Computed values

Ru₂PtAl₄ (R3̄m, no. 166) / optB86b-vdW / DOS within ~0.2 eV of E_F 0.433 states/eV per atom
Ta2Cr3C2N3 (P3m1), on the lattice of Ta2Mo3C2N3 / LAK / DOS within ~0.2 eV of E_F 0.321 states/eV per atom
TiHf₂Ga (P4/mmm, no. 123), on the lattice of TiNb2Ga / r²SCAN-L / DOS within ~0.2 eV of E_F 1.062 states/eV per atom
HfCuGe₂(1 0 1) slab (P4/nmm, no. 129), 6.9 Å film / rev-vdW-DF2 / DOS within ~0.2 eV of E_F 0.620 states/eV per atom
HfZr₂Cu(1 1 0) slab (P4/mmm, no. 123), 6.7 Å film / mBEEF / DOS within ~0.2 eV of E_F 1.419 states/eV per atom
CrB-type TaB, -0.75% uniaxial strain along [001] / PBEsol / DOS within ~0.2 eV of E_F 0.213 states/eV per atom / Fermi-surface average of v_F 6.580 10⁵ m/s / E_strain 1.004 meV/atom / uniaxial normal stress (compression negative) -3.747 GPa
VNi (P4/nmm), (110) surface, 10.4 Å film / WC / DOS within ~0.2 eV of E_F 1.059 states/eV per atom
In₄NAs₃ (Pmm2, no. 25), on the lattice of In4NP3 / MS1 / DOS within ~0.2 eV of E_F 0.035 states/eV per atom
HfRhAgSn (F4̄3m, no. 216) / HSE06 / DOS within ~0.2 eV of E_F 0.140 states/eV per atom / C11 151.7 GPa / C12 160.0 GPa / C44 65.35 GPa
SrCaSi₄ (P3̄m1, no. 164) / r2SCAN / DOS within ~0.2 eV of E_F 0.162 states/eV per atom / Drude plasma energy ħω_p averaged over directions 2.948 eV / Drude ħω_p (ab-plane component) 3.195 eV / mean ρ_0 × λ over crystal directions 39.76 10⁻¹⁶ Ω m² / product of resistivity and electron mean free path in the ab plane 33.82 10⁻¹⁶ Ω m² / c-axis resistivity–mean free path product 61.29 10⁻¹⁶ Ω m²
Ti2Hf2CN3 (Imm2), on the lattice of Ti2Nb2CN3 / rSCAN / DOS within ~0.2 eV of E_F 0.301 states/eV per atom
KTiTe₂ (R3m, no. 160), on the lattice of KZrTe2 / TM / DOS within ~0.2 eV of E_F 0.520 states/eV per atom / Fermi-surface average of v_F 1.372 10⁵ m/s / DOS spin polarization near E_F 92.18 % / highest spin magnetic moment among all atomic sites 0.851 Bohr magnetons
B20 PdAl / HSE06 (remark: doubtful) / DOS within ~0.2 eV of E_F 0.209 states/eV per atom
YFeB (P4/nmm), +3% biaxial strain in the (001) plane, other dimensions held / PBEsol / DOS within ~0.2 eV of E_F 1.044 states/eV per atom / E_strain 12.87 meV/atom
Cr₃Zn (Cmmm, no. 65) / PBEsol / DOS within ~0.2 eV of E_F 0.670 states/eV per atom / Fermi-surface average of v_F 3.574 10⁵ m/s / G_Hill 85.78 GPa / VRH Young's modulus 227.9 GPa / VRH Poisson's ratio 0.329 / polycrystalline longitudinal sound velocity 6.533 km s⁻¹
WV3C4 (P-6m2) / BEEF-vdW / DOS within ~0.2 eV of E_F 0.949 states/eV per atom
Fe₄Ni₅ (I4/mmm, no. 139) / r²SCAN+SOC / DOS within ~0.2 eV of E_F 0.889 states/eV per atom / highest spin magnetic moment among all atomic sites 2.999 Bohr magnetons / largest magnitude of the atomic orbital moment μ_L 0.050 Bohr magnetons
PdSi2 (Pnnm) / r2SCAN / DOS within ~0.2 eV of E_F 0.293 states/eV per atom
MgAu₃ (I4/mmm, no. 139) / r2SCAN / DOS within ~0.2 eV of E_F 0.279 states/eV per atom / Fermi-surface average of v_F 12.33 10⁵ m/s / Drude plasma energy ħω_p averaged over directions 8.141 eV / Drude ħω_p (ab-plane component) 7.892 eV / Drude ħω_p (c-axis component) 8.617 eV / mean ρ_0 × λ over crystal directions 9.515 10⁻¹⁶ Ω m²
InLa₂Zn₃Al₄ (P4̄m2, no. 115) / LDA / DOS within ~0.2 eV of E_F 0.253 states/eV per atom
Ti₃Ta₂NbGe₄ (Amm2, no. 38), +1% biaxial strain in the (001) plane / PBEsol / DOS within ~0.2 eV of E_F 0.364 states/eV per atom / E_strain 2.691 meV/atom / average in-plane stress (σ_xx + σ_yy)/2 (tensile > 0) 3.024 GPa
LaGa2 (Fd-3m) / mBEEF / DOS within ~0.2 eV of E_F 0.535 states/eV per atom
VPd3Se4 (P-43m), on the lattice of VNi3Se4 / r2SCAN / DOS within ~0.2 eV of E_F 0.965 states/eV per atom
VWP₂ (Imm2, no. 44) / LDA+SOC / DOS within ~0.2 eV of E_F 0.527 states/eV per atom / Fermi-surface average of v_F 3.729 10⁵ m/s